gadolinium tin antimonide Gd6SnSb in Fm-3m, no. 225 / r2SCAN / total magnetic moment: 48.45 μB per formula unit
thallium tungsten oxide Tl2WO6 in P4_2/mnm, no. 136 / r2SCAN / total magnetic moment: 0.00 μB per formula unit
IrTeSe in Pnma, no. 62 / r2SCAN+rVV10 / total magnetic moment: 0.00 μB per formula unit
lead manganese oxide PbMnO3 in Pnma, no. 62 / r2SCAN+U / total magnetic moment: 3.01 μB per formula unit